Simulation summary

SrZnCo(PO4)2 [P-1] by r2SCAN+U => strontium electric field gradient (V_zz) -7.58 ×10²¹ V/m², η_Q(Sr) 0.65, Sr quadrupolar coupling magnitude 55.9 MHz, highest NQR transition frequency for Sr 9.00 MHz, zinc electric field gradient (V_zz) -5.98 ×10²¹ V/m², η_Q(Zn) 0.39
Li2CdPbO4 [P2/m] by HSE => computed electronic band gap 2.0 eV